Simulation summary

L21 Co2FeGa; PBE0; net magnetic moment per formula unit: 5.6 μB